DFT results

Compound & Symmetry & Functional & Result \\
\hline
CaMgAu$_{2}$Ga & #119 & r2SCAN & imaginary dielectric function ε$_{2}$ (interband only) at 3 eV 6.1; imaginary dielectric function ε$_{2}$ (interband only) at 5 eV 5.1 \\
Sr2Ag3ZnSn4 & P-4m2 & r2SCAN & imaginary dielectric function ε$_{2}$ (interband only) at 3 eV 13; imaginary dielectric function ε$_{2}$ (interband only) at 5 eV 4.6 \\
Mg$_{4}$TiPt$_{5}$ & #123 & r2SCAN & imaginary dielectric function ε$_{2}$ (interband only) at 3 eV 12; imaginary dielectric function ε$_{2}$ (interband only) at 5 eV 7.2 \\
BaAg$_{2}$ZnGa & #44 & r2SCAN & imaginary dielectric function ε$_{2}$ (interband only) at 3 eV 4.8; imaginary dielectric function ε$_{2}$ (interband only) at 5 eV 4.7 \\
TaNi$_{2}$TeSe$_{2}$ & #11 & r2SCAN+rVV10 & imaginary dielectric function ε$_{2}$ (interband only) at 0.5 eV 24; imaginary dielectric function ε$_{2}$ (interband only) at 0.75 eV 11; imaginary dielectric function ε$_{2}$ (interband only) at 1 eV 7.0; imaginary dielectric function ε$_{2}$ (interband only) at 1.25 eV 8.6; imaginary dielectric function ε$_{2}$ (interband only) at 1.5 eV 9.7; imaginary dielectric function ε$_{2}$ (interband only) at 2 eV 11 \\
ordered ScTe$_{0.75}$Se$_{0.25}$ & #65 & r2SCAN & imaginary dielectric function ε$_{2}$ (interband only) at 3 eV 4.3; imaginary dielectric function ε$_{2}$ (interband only) at 5 eV 7.9 \\
Sr$_{4}$Au$_{3}$Al & #25 & r2SCAN & imaginary dielectric function ε$_{2}$ (interband only) at 0.5 eV 78; imaginary dielectric function ε$_{2}$ (interband only) at 0.75 eV 41; imaginary dielectric function ε$_{2}$ (interband only) at 1 eV 26; imaginary dielectric function ε$_{2}$ (interband only) at 1.25 eV 16; imaginary dielectric function ε$_{2}$ (interband only) at 1.5 eV 11; imaginary dielectric function ε$_{2}$ (interband only) at 2 eV 6.5 \\
La$_{2}$Ni$_{5}$Si$_{4}$ & #69 & r2SCAN & imaginary dielectric function ε$_{2}$ (interband only) at 0.5 eV 59; imaginary dielectric function ε$_{2}$ (interband only) at 0.75 eV 28; imaginary dielectric function ε$_{2}$ (interband only) at 1 eV 22; imaginary dielectric function ε$_{2}$ (interband only) at 1.25 eV 14; imaginary dielectric function ε$_{2}$ (interband only) at 1.5 eV 12; imaginary dielectric function ε$_{2}$ (interband only) at 2 eV 12 \\
BaAg$_{5}$Al$_{2}$ & #71 & r2SCAN & imaginary dielectric function ε$_{2}$ (interband only) at 3 eV 4.0; imaginary dielectric function ε$_{2}$ (interband only) at 5 eV 4.8 \\
Ca$_{3}$AuSn$_{3}$Bi$_{2}$ & #189 & r2SCAN+rVV10 & imaginary dielectric function ε$_{2}$ (interband only) at 3 eV 11; imaginary dielectric function ε$_{2}$ (interband only) at 5 eV 8.0 \\
ZrRuSi & #62 & r2SCAN & imaginary dielectric function ε$_{2}$ (interband only) at 0.5 eV 37; imaginary dielectric function ε$_{2}$ (interband only) at 0.75 eV 37; imaginary dielectric function ε$_{2}$ (interband only) at 1 eV 28; imaginary dielectric function ε$_{2}$ (interband only) at 1.25 eV 25; imaginary dielectric function ε$_{2}$ (interband only) at 1.5 eV 23; imaginary dielectric function ε$_{2}$ (interband only) at 2 eV 22 \\
Sr$_{4}$TlSb$_{3}$O & #140 & r2SCAN+rVV10 & imaginary dielectric function ε$_{2}$ (interband only) at 3 eV 10; imaginary dielectric function ε$_{2}$ (interband only) at 5 eV 5.5 \\
Ni$_{4}$GeP & #62 & r2SCAN & imaginary dielectric function ε$_{2}$ (interband only) at 3 eV 11; imaginary dielectric function ε$_{2}$ (interband only) at 5 eV 8.6 \\
Y2In3Al3 & Pmmm & r2SCAN & imaginary dielectric function ε$_{2}$ (interband only) at 3 eV 13; imaginary dielectric function ε$_{2}$ (interband only) at 5 eV 8.4 \\
YMgGaGe$_{2}$ & #156 & r2SCAN & imaginary dielectric function ε$_{2}$ (interband only) at 3 eV 22; imaginary dielectric function ε$_{2}$ (interband only) at 5 eV 9.6 \\
IrIn$_{4}$S & #74 & r2SCAN & imaginary dielectric function ε$_{2}$ (interband only) at 0.5 eV 32; imaginary dielectric function ε$_{2}$ (interband only) at 0.75 eV 13; imaginary dielectric function ε$_{2}$ (interband only) at 1 eV 11; imaginary dielectric function ε$_{2}$ (interband only) at 1.25 eV 13; imaginary dielectric function ε$_{2}$ (interband only) at 1.5 eV 14; imaginary dielectric function ε$_{2}$ (interband only) at 2 eV 13 \\